DFT results

Calculations on tetragonal Cr<sub>2</sub>AlB<sub>2</sub> [P4/mbm] with r²SCAN yield a field gradient Vzz (Cr) of -0.21 ×10²¹ V/m², a field gradient's asymmetry (Cr) of 0.32, a quadrupole coupling size (Cr) of 0.775 MHz, a highest NQR line (Cr) of 0.394 MHz, a field gradient Vzz (Al) of -0.21 ×10²¹ V/m² and a field gradient's asymmetry (Al) of 0.00.

With r²SCAN, we obtain for Ta4Ni2N [Fd-3m] a field gradient Vzz (Ni) of -3.62 ×10²¹ V/m², a field gradient's asymmetry (Ni) of 0.00, a quadrupole coupling size (Ni) of 14.2 MHz, a highest NQR line (Ni) of 7.08 MHz, a field gradient Vzz (N) of 0.17 ×10²¹ V/m² and a field gradient's asymmetry (N) of 0.00.

With r²SCAN, we obtain for HfNbSi [Pnma] a field gradient Vzz (Hf) of 3.56 ×10²¹ V/m², a field gradient's asymmetry (Hf) of 0.55, a quadrupole coupling size (Hf) of 290 MHz, a highest NQR line (Hf) of 60.2 MHz, a field gradient Vzz (Nb) of -2.12 ×10²¹ V/m² and a field gradient's asymmetry (Nb) of 0.84.

Calculations on Sc5SiTe5 [C2/m] with r²SCAN+rVV10 yield a field gradient Vzz (Si) of 1.92 ×10²¹ V/m² and a field gradient's asymmetry (Si) of 0.19.

With r²SCAN, we obtain for BaCa6V4O17 [R-3m] a field gradient Vzz (Ba) of 14.5 ×10²¹ V/m², a field gradient's asymmetry (Ba) of 0.00, a quadrupole coupling size (Ba) of 82.6 MHz, a highest NQR line (Ba) of 41.3 MHz, a field gradient Vzz (Ca) of 3.19 ×10²¹ V/m² and a field gradient's asymmetry (Ca) of 0.22.

Calculations on ScZrCSe [P-3m1] with r²SCAN yield a field gradient Vzz (Sc) of 0.84 ×10²¹ V/m², a field gradient's asymmetry (Sc) of 0.00, a quadrupole coupling size (Sc) of 4.46 MHz, a highest NQR line (Sc) of 0.955 MHz, a field gradient Vzz (Zr) of 0.80 ×10²¹ V/m² and a field gradient's asymmetry (Zr) of 0.00.

With r²SCAN+rVV10, we obtain for monoclinic Ba<sub>3</sub>CaBi<sub>6</sub>Se<sub>13</sub> [P2<sub>1</sub>/m] a field gradient Vzz (Ca) of 0.87 ×10²¹ V/m², a field gradient's asymmetry (Ca) of 0.36, a quadrupole coupling size (Ca) of 0.857 MHz and a highest NQR line (Ca) of 0.181 MHz.

With r²SCAN+rVV10, we obtain for orthorhombic pentafluorophenylsilver [Cmcm] a field gradient Vzz (Ag) of -24.2 ×10²¹ V/m² and a field gradient's asymmetry (Ag) of 0.01.